DFT results

Ta2Hf2C3 [C2/m, monoclinic]
functional: r2SCAN
magnetic moment: 0.00 μB per formula unit

GdAg4Cu4In3Ga4TeSe15 [P1]
functional: r2SCAN+rVV10
remark: the magnetic order is undecided
magnetic moment per formula unit: 7.00 μB

VCsSSe2 [P-1, triclinic]
functional: PBEsol
total spin moment per formula unit: 0.49 μB

Ba2GaO3F [I4mm]
functional: r2SCAN+rVV10
magnetic moment per formula unit: 0.00 μB

TaAl2ZnS6 [P2/m, monoclinic]
functional: r2SCAN+rVV10
remark: the magnetic order is undecided
net moment: 0.18 μB/formula unit

Ti3Zn2O8 [P-1, triclinic]
functional: PBE0
total magnetic moment per formula unit: 0.00 μB

Sc3Hf3Ru8Bi2 [Pm-3m]
functional: PBEsol
total magnetic moment: 0.00 μB per formula unit

NiAs-type nickel(II) telluride [P63/mmc, hexagonal]
functional: r2SCAN+rVV10
total spin moment: 0.00 μB/formula unit